Q: What does linear response in r²SCAN give for Rh6Sn5Bi (P-6)?
A: The electron-phonon coupling λ in r2SCAN is 0.25.